DFT results

## cubic indium(III) nitride
BLYP results
volume of the unit cell: 136.5 Å³
number of atoms in the cell: 8